Within r2SCANh, Tl4Sr8PdNb11O39F (P4) is found to have a conventional cell volume (Z = 1) of 926.1 Å³.

Within r²SCAN, Hf3O (P6322) is found to have a conventional cell volume (8 atoms) of 135.8 Å³.

Within r²SCAN, KZn4P3 (R-3m) is found to have a conventional cell volume (hexagonal axes) of 477.5 Å³ and a number of atoms in the cell of 24.

Within PET-OMat-S (machine-learned potential), MnCu4In (#186) is found to have a conventional cell volume (Z = 2) of 168.9 Å³.

Within PBE, CdMnTe2 (P4/mmm) (remark: not the ground state) is found to have a conventional cell volume (Z = 1) of 107.1 Å³.

Within r2SCAN+U, CoSc7I12 (#148) is found to have a conventional cell volume (hexagonal axes) of 2024 Å³, a number of atoms in the cell of 60 and a volume per atom of 33.73 Å³.

C11b tungsten disilicide was studied in PET-OMAD-S (machine-learned potential), where its conventional cell volume equals 80.26 Å³, its number of atoms in the cell equals 6 and its volume per atom equals 13.38 Å³.

Within r²SCAN, UAu5 (#216) is found to have a conventional cell volume (24 atoms) of 479.3 Å³ and a volume per atom of 19.97 Å³.

MgCo2MnO6 (R3) was studied in r2SCAN+U, where its conventional cell volume (hexagonal axes, 30 atoms) equals 271.2 Å³.

ScZr2Al (#123) was studied in PET-OMAD-S (machine-learned potential), where its conventional cell volume (4 atoms) equals 83.35 Å³.

Within PBEsol, Mg2CdZnS3O (#6) is found to have a conventional cell volume (Z = 1) of 156.3 Å³.

YZn3PAs2 (#187) was studied in PET-OMAD-S (machine-learned potential), where its conventional cell volume equals 177.1 Å³ and its number of atoms in the cell equals 7.

Within r2SCAN+rVV10, ErPbH (P-6m2) is found to have a conventional cell volume (Z = 1) of 57.42 Å³.

Na2CdSiSe4 (#121) was studied in PBEsol, where its conventional cell volume equals 442.9 Å³ and its number of atoms in the cell equals 16.

Ga4N3As (#8) was studied in PET-MAD-S 1.6 (machine-learned potential), where its conventional cell volume (16 atoms) equals 221.5 Å³.

gold (Au) (#225) was studied in PET-OMAD-S (machine-learned potential), where its conventional cell volume (4 atoms) equals 67.75 Å³.

MgIn2Se2S2 (P1) was studied in LDA, where its conventional cell volume equals 179.2 Å³ and its number of formula units Z equals 1.

Within r²SCAN, Pt3Te8 (#148) is found to have a conventional cell volume (hexagonal axes) of 864.6 Å³ and a number of formula units Z of 3.

Within r²SCAN, KFeS3 (#166) is found to have a conventional cell volume (hexagonal axes, 30 atoms) of 642.0 Å³ and a volume per atom of 21.40 Å³.

Within r²SCAN, MgZn4Ga4 (I4/mmm) is found to have a conventional cell volume (Z = 2) of 293.0 Å³ and a volume per atom of 16.28 Å³.

Within LDA, Ca2CdAsBi (Cmc21) is found to have a conventional cell volume of 534.1 Å³ and a number of atoms in the cell of 20.

CuGa5Te8 (#111) was studied in HSE06, where its conventional cell volume (Z = 1) equals 426.3 Å³.

RhZn2In (#119) was studied in r²SCAN, where its conventional cell volume equals 122.5 Å³ and its number of atoms in the cell equals 8.

Within r2SCAN+rVV10, scandium oxybromide (ScOBr) (#62) is found to have a conventional cell volume of 772.2 Å³ and a number of atoms in the cell of 36.

Pt4CuInBi3 (#187) was studied in r²SCAN, where its conventional cell volume (Z = 1) equals 186.2 Å³ and its volume per atom equals 20.69 Å³.

AmPd2Au3 (#191) was studied in r²SCAN, where its conventional cell volume (Z = 1) equals 118.4 Å³ and its volume per atom equals 19.74 Å³.

TlSr2I5 (#9) was studied in PBE, where its conventional cell volume equals 1607 Å³, its number of atoms in the cell equals 32 and its volume per atom equals 50.21 Å³.

Within r2SCAN+rVV10, Ca2BiF (#63) is found to have a conventional cell volume (Z = 4) of 396.6 Å³ and a volume per atom of 24.79 Å³.

Pd10ZnIn (#12) was studied in GAM, where its conventional cell volume equals 389.6 Å³ and its number of formula units Z equals 2.

Within LDA, InGa2Al3Sb6 (#6) is found to have a conventional cell volume of 351.4 Å³ and a number of formula units Z of 1.

Within PET-MAD-S 1.6 (machine-learned potential), lanthanum monotelluride (LaTe) (#221) is found to have a conventional cell volume of 61.51 Å³ and a number of formula units Z of 1.

Within r²SCAN, V5Pd (#123) is found to have a conventional cell volume of 81.31 Å³ and a number of formula units Z of 1.